DFT results

Zn2GeSiAs4 (I-4)
functional: DFT (r2SCAN)
me* in the ab plane: 0.20 m₀
electron effective mass along c: 0.18 m₀

C9H16O4 (P-1)
functional: r2SCAN+rVV10
electron effective mass along c: 4.8 m₀
me* at 6° from b: 37 m₀

KVBr3 (P63/mmc)
functional: r2SCAN+U+rVV10
me* in the ab plane: 3.2 m₀
electron effective mass along c: 19 m₀

SrCa2MoO6 (P21/c)
functional: DFT (r2SCAN)
effective mass mn* for electrons 10° away from the a axis: 1.1 m₀
electron effective mass along the b axis: 1.3 m₀
me* (10° from c*): 2.3 m₀